SrCaRuH6 [F-43m] / LDA / VRH shear modulus G: 38.45 GPa / Hill-averaged Young's modulus: 95.22 GPa / highest zone-center phonon frequency of the computed cell: 1815 cm⁻¹ / energy of mixing ΔE_mix (reference states: Sr₂RuH₆ and Ca₂RuH₆, both in space group Fm3̄m): 11.99 meV per atom / polycrystalline Poisson's ratio ν (Hill average): 0.238 / polycrystalline longitudinal sound velocity: 5.231 km/s
cubic TaMn₂Si [Fm3̄m, cubic] / SevenNet-0 (machine-learned potential) / VRH shear modulus G: 45.35 GPa / Hill-averaged Young's modulus: 127.5 GPa / C11: 271.6 GPa / C12: 204.3 GPa / C44: 55.37 GPa / polycrystalline Poisson's ratio ν (Hill average): 0.406
tetragonal Ta₂Pb [I4/mmm, tetragonal] / PET-OMat-S (machine-learned potential) / VRH shear modulus G: 65.72 GPa / Hill-averaged Young's modulus: 170.1 GPa / C11: 222.2 GPa / C12: 143.6 GPa / C13: 77.05 GPa / C33: 212.4 GPa
trigonal BaMg₂P₂O₈ [P3̄, trigonal] / MACE-MPA-0 (machine-learned potential) / VRH shear modulus G: 24.81 GPa / Hill-averaged Young's modulus: 65.80 GPa / C11: 105.0 GPa / C12: 48.33 GPa / C13: 42.76 GPa / C33: 92.50 GPa
TiNbMoCu [F-43m] / SevenNet-l3i5 (machine-learned potential) / VRH shear modulus G: 18.17 GPa / Hill-averaged Young's modulus: 52.50 GPa / C11: 161.4 GPa / C12: 157.3 GPa / C44: 51.17 GPa / polycrystalline Poisson's ratio ν (Hill average): 0.445
monoclinic ordered In₀.₈Ga₀.₂P₀.₂Sb₀.₈ [Cm, monoclinic] / PBEsol / VRH shear modulus G: 24.12 GPa / Hill-averaged Young's modulus: 61.94 GPa / polycrystalline Poisson's ratio ν (Hill average): 0.284 / Vickers hardness predicted by an empirical model: 3.642 GPa / polycrystalline longitudinal sound velocity: 3.797 km/s / vt (polycrystal): 2.085 km/s
tetragonal BaSrSn [P4/nmm, tetragonal] / PBEsol / VRH shear modulus G: 13.38 GPa / Hill-averaged Young's modulus: 33.91 GPa / C11: 42.98 GPa / C12: 7.78 GPa / C13: 18.15 GPa / C33: 47.69 GPa
Co3Pt6Cu2Ni [C2/m] / MACE-MPA-0 (machine-learned potential) / VRH shear modulus G: 88.07 GPa / Hill-averaged Young's modulus: 233.1 GPa / highest zone-center phonon frequency of the computed cell: 225.4 cm⁻¹ / energy of mixing ΔE_mix (reference states: CoPt₂Cu and CoPt₂Ni, both in space group R3̄m): 8.195 meV per atom / polycrystalline Poisson's ratio ν (Hill average): 0.323 / polycrystalline longitudinal sound velocity: 4.688 km/s